With HSE06 + SOC, we obtain for electrons in C4H14CaN2O7 in P-1 a Seebeck coefficient at 900 K and a carrier concentration of 1e+18 cm⁻³ of -730 μV/K, a Seebeck coefficient at 900 K and a carrier concentration of 1e+19 cm⁻³ of -532 μV/K, a Seebeck coefficient at 900 K and a carrier concentration of 1e+20 cm⁻³ of -333 μV/K and a Seebeck coefficient at 900 K and a carrier concentration of 1e+21 cm⁻³ of -125 μV/K.